[DFT (r2SCAN)] MnS2 [Pa-3] (remark: other calculations of this phase find no net moment): net moment = 1.00 μB/formula unit
[r2SCAN+U] Sr₆Mn₂Fe₂O₁₃ [Pc, No. 7] (remark: the magnetic order is undecided): net moment = 11.00 μB/formula unit